Calculated properties

compound & symmetry & theory & net moment per formula unit [μB] \\
\hline
α-BaZrP2O8 & C2/m & r²SCAN+rVV10 & 0.00 \\